Calculated properties

cubic ZnTi$_3$ (Pm-3n) by r²SCAN => net magnetic moment 0.00 μB/formula unit
orthorhombic Al$_4$PbBaB$_4$O$_{14}$ (Amm2) by r²SCAN => net magnetic moment 0.00 μB per formula unit
cubic OsMg$_4$N$_4$ (P-43m) by LAK (remark: doubtful; another spin order may be lower) => magnetic moment 1.18 μB/formula unit
Fr3Am2Cl8 (P-1) by r²SCAN+rVV10 => net moment per formula unit 13.0 μB
tetragonal CoNi$_4$ (I4/m) by PBEsol => total spin moment 4.12 μB per formula unit
monoclinic CuCaP$_2$O$_7$ (P2$_1$/c) by PBE (remark: in its own antiferromagnetic order) => total spin moment 0.00 μB per formula unit
monoclinic AsSe$_2$ (P2$_1$) by r²SCAN => total magnetic moment 0.00 μB/formula unit
hexagonal LiNa$_2$As (P6$_3$/mmc) by r²SCAN => M$_{tot}$ 0.00 μB per formula unit
Sn3GeO8 (P3221) by HSE06 => magnetic moment per formula unit 0.00 μB
Ir3SBr7 (P3m1) by vdW-DF3-opt2 => magnetic moment 0.00 μB/formula unit
orthorhombic Cu$_2$MnSnS$_4$ (copper manganese tin sulfide) (Fmm2) by RPBE (remark: another spin order may be lower) => magnetic moment per formula unit 4.89 μB
rhombohedral Al$_5$Mn (R-3c) by r²SCAN => M$_{tot}$ 0.00 μB per formula unit